DFT-PBEsol run on In4GaSb5 in R3m finished: volume of the conventional unit cell (hexagonal axes) = 1003 Å³, number of formula units Z = 3, volume per atom = 33.42 Å³
DFT-PBEsol run on tetragonal TaTi₂Sb in #123 finished: volume of the conventional unit cell (4 atoms) = 70.08 Å³
DFT-PBEsol run on hexagonal Al₃AgCoPdHf₃ in #174 finished: volume of the conventional unit cell (Z = 1) = 149.5 Å³
EAM (force field) run on orthorhombic CuAl in #74 finished: volume of the conventional unit cell (16 atoms) = 232.0 Å³, volume per atom = 14.50 Å³
DFT-PBEsol run on C1b PtMnSb finished: volume of the conventional unit cell (Z = 4) = 231.5 Å³
DFT-PBEsol run on hexagonal Ca₂SSe in #187 finished: volume of the conventional unit cell = 116.5 Å³, number of atoms in the cell = 4
rev-vdW-DF2 run on trigonal Ho₂CF₂ in #164 finished: volume of the conventional unit cell = 71.90 Å³, number of formula units Z = 1
DFT-r2SCAN run on tetragonal Pt₂Gd₅Sb in #140 finished: volume of the conventional unit cell = 851.2 Å³, number of formula units Z = 4
r²SCAN+rVV10 run on rhombohedral GaSbO₃ in #148 finished: volume of the conventional unit cell (hexagonal axes) = 439.5 Å³, number of atoms in the cell = 30, volume per atom = 14.65 Å³
vdW-DF3-opt2 run on Al₂Fe₃Si₃O₁₂ garnet finished: volume of the conventional unit cell (160 atoms) = 1536 Å³
DFT-PBEsol run on tetragonal Cu₂AgMg₃ in #123 finished: volume of the conventional unit cell = 95.62 Å³, number of formula units Z = 1
revPBE+D3(BJ) run on hexagonal CdMg₃ in #194 finished: volume of the conventional unit cell = 161.1 Å³, number of formula units Z = 2, volume per atom = 20.13 Å³
DFT-r2SCAN run on alpha-titanium finished: volume of the conventional unit cell = 34.61 Å³, number of atoms in the cell = 2
SevenNet-l3i5 (machine-learned potential) run on Ca3NiN2O in P4/mmm (remark: not the ground state) finished: volume of the conventional unit cell = 106.6 Å³, number of atoms in the cell = 7
SevenNet-l3i5 (machine-learned potential) run on hexagonal Pd₂SeTe in #187 finished: volume of the conventional unit cell (4 atoms) = 82.73 Å³
DFT-PBEsol run on hexagonal GaI₃O₉ in #173 finished: volume of the conventional unit cell = 370.1 Å³, number of atoms in the cell = 26
PBE+U run on Cs2Bi2Fe2O7 in P-3m1 finished: volume of the conventional unit cell = 296.4 Å³, number of atoms in the cell = 13
revPBE run on hexagonal diiron phosphide in #189 finished: volume of the conventional unit cell (9 atoms) = 101.5 Å³
HSE12 run on cubic RhFe₃ in #221 (remark: not the ground state) finished: volume of the conventional unit cell (4 atoms) = 53.61 Å³
DFT-PBEsol run on Hf2NbN in Cmmm finished: volume of the conventional unit cell (8 atoms) = 128.3 Å³
r²SCAN+D3(BJ) run on orthorhombic Al₉NbTi₂ in #69 finished: volume of the conventional unit cell = 740.3 Å³, number of formula units Z = 4
DFT-r2SCAN run on orthorhombic Ta₂KCsSi₄O₁₄ in #38 finished: volume of the conventional unit cell (44 atoms) = 642.8 Å³, volume per atom = 14.61 Å³
DFT-r2SCAN run on cubic CoCaGe₃ in #223 finished: volume of the conventional unit cell = 679.6 Å³, number of formula units Z = 8, volume per atom = 16.99 Å³
DFT-r2SCAN run on rhombohedral ZrY₃O₆ in #148 finished: volume of the conventional unit cell (hexagonal axes, 60 atoms) = 869.4 Å³
DFT-r2SCAN run on orthorhombic CrTiSi in #62 finished: volume of the conventional unit cell = 169.6 Å³, number of formula units Z = 4, volume per atom = 14.13 Å³
DFT-r2SCAN run on orthorhombic YLa in #59 finished: volume of the conventional unit cell = 143.2 Å³, number of atoms in the cell = 4, volume per atom = 35.79 Å³
DFT-r2SCAN run on monoclinic PdSr in #11 finished: volume of the conventional unit cell (Z = 2) = 109.1 Å³
DFT-PBEsol run on MnGa3 in P42/mnm finished: volume of the conventional unit cell = 254.8 Å³, number of atoms in the cell = 16
DFT-PBEsol run on NaLaReH7 in P-421m finished: volume of the conventional unit cell (20 atoms) = 223.4 Å³, volume per atom = 11.17 Å³
r²SCAN+rVV10 run on CsLi2TlTiO4 in Pbam finished: volume of the conventional unit cell (Z = 4) = 547.6 Å³, volume per atom = 15.21 Å³
GAM run on orthorhombic WSi₃C₄ in #42 (remark: doubtful: the cells may be in different spin or electronic states, so their differences needn't come from the stated change) finished: volume of the conventional unit cell (Z = 4) = 356.3 Å³, volume per atom = 11.14 Å³
DFT-r2SCAN run on monoclinic BiZnMgSbN₄ in #7 finished: volume of the conventional unit cell = 237.3 Å³, number of atoms in the cell = 16